Simulation summary

Formula & Symmetry & Method & Remark & Result \\
\hline
RhCo6Al & P-6m2 & r2SCAN & - & volume of the conventional unit cell 91.66 Å³; number of formula units Z 1 \\
Ti2RhCuAl2 & P-6m2 & TM & - & unit cell volume (6 atoms) 87.03 Å³ \\
Cs2Sb2Al2O7 & P-3m1 & HSE06 & - & volume of the unit cell (Z = 1) 258.4 Å³ \\
HfGeO4 & I41/amd & PBEsol & - & unit cell volume 275.9 Å³; number of formula units Z 4 \\
Rb3CrO4 & I-42m & CHGNet 0.3.0 (machine-learned potential) & - & cell volume V 345.5 Å³; number of formula units Z 2; volume per atom 21.59 Å³ \\
MgZnBe2Se4 & I-4 & PET-MAD-S 1.6+D3(BJ) (machine-learned potential) & - & volume of the unit cell 323.0 Å³; number of formula units Z 2 \\
Ti3GeO8 & P2/m & PBE & - & unit-cell volume (12 atoms) 125.3 Å³ \\
CdHOBr & P63mc & PBEsol & - & unit cell volume 128.0 Å³; number of atoms in the cell 8 \\
Ir2AsO5 & Pnma & r2SCAN+rVV10 & - & unit cell volume 362.9 Å³; number of formula units Z 4; volume per atom 11.34 Å³ \\
HgCr2O4 & I41/amd & r2SCAN & - & unit-cell volume (Z = 4) 327.1 Å³ \\
GeS & Imm2 & r2SCAN+rVV10 & doubtful: it relaxed to a cell whose proportions differ from the given one's by over 8% & cell volume V (Z = 4) 189.0 Å³ \\
LiIn2SbTe2 & I-4m2 & TM & - & cell volume V (Z = 2) 395.1 Å³; volume per atom 32.92 Å³ \\